Calculated properties

Ge2Si (space group Fm-3m) / r²SCAN / unit cell volume (Z = 4) 231.3 Å³
orthorhombic BeZnTe₂ (beryllium zinc telluride) (space group Pmn2₁, orthorhombic) / PBEsol / volume of the conventional unit cell 198.5 Å³ / number of formula units Z 2 / volume per atom 24.81 Å³